Calculated properties

HSE06, with r²SCAN's spin-orbit correction run on Mg5Te4Se [P3m1] finished: calculated band gap in the photodiode = 2.45 eV
r²SCAN+U run on Ba3Nb2VO9 [P-3m1], at 600 K finished: cubic forces at classical thermal displacements percent of harmonic = 20, four phonon percent of heat carrying phonons scattering = 9, tunnelling percent of conductivity = 16
r²SCAN+rVV10 run on Ba3Ge2N2 [P21/m] finished: plasma frequency = 1.97 eV, rms Fermi velocity = 4.40 ×10⁵ m/s, resistivity times mean free path = 56.1 ×10⁻¹⁶ Ω m², lowest plasma frequency = 0.39 eV, highest plasma frequency = 3.32 eV, resistivity times mean free path along best axis = 19.7 ×10⁻¹⁶ Ω m²
r²SCAN+rVV10 run on K2SnI2Br2 [C2/m] finished: distance to the next valence band = 1.16 eV
rVV10 run on MoF3 [C2/m] finished: highest zone-centre vibration of the computed cell = 646.5 cm⁻¹
GGA-PBEsol run on HgGa4P4Se [R3m] finished: electron effective mass = 0.08 electron masses
r²SCAN run on FePd2Ag [R-3m] finished: bulk modulus = 151 GPa
a model fitted to full electron-phonon transport (PBEsol, on bands fitted to HSE06's, with spin-orbit coupling) run on Mg2Al2Se3S2 [P-3m1] finished: best power factor with holes, as a mean over directions, by a model fitted to full matrix elements = 1.8 μW/(cm K²)
r²SCAN run on Li3NpSe4 [P2/c] finished: distance to the next valence band of its spin = 0.03 eV
r²SCAN run on LaLu3O6 [Pmn21] finished: formation energy = -3.70 eV per atom
Stillinger-Weber (force field) run on CdHgS2 [P3m1], 1 + 1 superlattice finished: volume = 25.0 Å³ per atom
r²SCAN+rVV10 run on Rb2SnBr2Cl4 [I4/mmm] finished: mean Bader charge (Rb) = 0.88 e, mean Bader charge (Sn) = 2.02 e, mean Bader charge (Br) = -0.58 e, mean Bader charge (Cl) = -0.66 e
r²SCAN+rVV10 run on AuAsSe [P21/c] finished: exfoliation energy = 25.9 meV/Å², exfoliation energy = 148 meV/atom, layer ionisation energy = 5.37 eV
r²SCAN run on BaPtGa4 [Pmma] finished: permittivity at 633 nm (ε1) = -1.2, permittivity at 633 nm (ε2) = 22
r²SCAN with hybrid band edges run on monolayer WSe2/amorphous Zr0.7P0.3O1.31N0.56 interface (remark: a learned potential made the glass; this method failed its lab check) finished: electron barrier = 0.914 eV, hole barrier = 1.806 eV
r²SCAN run on SrCa3Zn2 [P4mm] finished: interband ε2 (0.5 eV) = 60, interband ε2 (0.75 eV) = 30, interband ε2 (1 eV) = 18, interband ε2 (1.25 eV) = 16, interband ε2 (1.5 eV) = 16, interband ε2 (2 eV) = 5.9
r²SCAN+rVV10 run on BaSnP [P4/nmm] finished: wavelength (dip in reflectance) = 480 nm, reflectance (dip in reflectance) = 26 %
diffusion Monte Carlo on cohesion (with LDA's fixed nodes) run on Ba2SiTe4 [P21/m] finished: cohesive energy by diffusion Monte Carlo = 3.89 eV per atom
r²SCAN run on Pd3Zn2In2 [C2/m] finished: electrons per atom (filled shells, Pd 4d) = 9.4, band centre from the Fermi level (filled shells, Pd 4d) = -3.31 eV, electrons per atom (filled shells, Zn 3d) = 10, band centre from the Fermi level (filled shells, Zn 3d) = -7.56 eV, electrons per atom (filled shells, In 5s) = 1.2, band centre from the Fermi level (filled shells, In 5s) = -6.29 eV
GGA-PBEsol run on In5As4Sb [I-4m2] finished: formation energy = -0.16 eV per atom
HSE06 with spin–orbit coupling run on arsenopyrite-type RhSb2 finished: undoped conductivity over relaxation time (300 K) = 0.12 ×10¹⁸ per Ω m s, undoped conductivity over relaxation time (600 K) = 1.6 ×10¹⁸ per Ω m s, undoped conductivity over relaxation time (900 K) = 5.6 ×10¹⁸ per Ω m s
r²SCAN with HSE06 band edges run on LuPt/amorphous Al2O3 (remark: a learned potential made the glass; doubtful) finished: hole barrier = 4.64 eV
r²SCAN run on MgWO4 [P2/c] finished: electrons per atom (filled shells, W 5d) = 3.0, band centre from the valence band top (filled shells, W 5d) = -4.18 eV, electrons per atom (filled shells, O 2p) = 5.0, band centre from the valence band top (filled shells, O 2p) = -2.36 eV
r²SCAN+U+rVV10 shifted to the HSE06 gap run on VBr4 [P-42m] finished: direct absorption at 589 nm = 3.4 per μm, efficiency of an ideal solar cell 0.5 μm thick by direct absorption = 14.4 %
r²SCAN run on ZnNiO2 [Pmmm] finished: magnetic moment = 0.00 μB per atom
r²SCAN run on Sc3Cu [Pnma] finished: states at the Fermi level = 0.38 per eV per atom
r²SCAN with HSE06 band edges run on PbB4O7 [Pmn21], Pb(i) center, growth conditions most conducive to defect formation (remark: further charges may be stable) finished: formation energy with Fermi level at valence band top (charge +2) = 2.02 eV, formation energy with Fermi level at valence band top (charge +1) = 5.61 eV, formation energy with Fermi level at valence band top (charge 0) = 9.62 eV
AM05 run on SrRuCoO6 [P312], neutral V(O) center, 27-atom supercell (remark: doubtful: the moment doesn't fit the electron count, so bands are partly filled on this k-mesh) finished: net spin moment of the cell = 2.861 μB, largest spin moment on one atom = 0.801 μB
mBEEF run on GdCr2Si2(100) slab [I4/mmm], d_slab = 5.7 Å (remark: doubtful) finished: density of states within about 0.2 eV of the Fermi level = 0.678 states/eV per atom, spin polarisation near the Fermi level = -1.93 %, largest spin moment on one atom = 7.041 μB
GGA-PBEsol run on TiTaCu2 [P-6m2] finished: lowest optical phonon at the zone centre (negative if imaginary) = 67.17 cm⁻¹
r²SCAN+rVV10 run on HfNCl on MoS2 finished: binding energy = 15.08 meV/Å², spacing = 3.378 Å, interface dipole = -0.089 eV
r²SCAN run on LaCuOI2 [P21/m], (10-3) surface finished: surface energy = 0.34 J/m²